Simulation summary

| compound | space group | functional | result |
|---|---|---|---|
| ScTiRhIr | F-43m | r²SCAN | unscreened intraband plasma energy 4.69 eV; lowest plasmon energy 11.46 eV; −ε′/ε″ (633 nm) 0.01; solar absorptivity of the opaque material 43 %; light transmittance τv of a 10 nm layer 33 %; average interband ε₂ between 800 and 2500 nm 33 |
| ZrRh4Zn2Ge | P4/mmm | r²SCAN | unscreened intraband plasma energy 3.21 eV; smallest eigenvalue of the unscreened plasma frequency tensor 2.90 eV; lowest plasmon energy 17.28 eV; solar absorptivity of the opaque material 46 %; light transmittance τv of a 10 nm layer 17 %; width of the hyperbolic frequency range 0.00 eV |
| Zr6CoCu | I4/mmm | r²SCAN | unscreened intraband plasma energy 3.60 eV; smallest eigenvalue of the unscreened plasma frequency tensor 2.98 eV; lowest plasmon energy 16.39 eV; −ε′/ε″ (633 nm) 0.31; solar absorptivity of the opaque material 36 %; light transmittance τv of a 10 nm layer 23 % |
| Ti6Sn2As | P-62m | r²SCAN | unscreened intraband plasma energy 2.14 eV; smallest eigenvalue of the unscreened plasma frequency tensor 1.41 eV; lowest plasmon energy 17.27 eV; −ε′/ε″ (633 nm) 0.10; solar absorptivity of the opaque material 44 %; light transmittance τv of a 10 nm layer 30 % |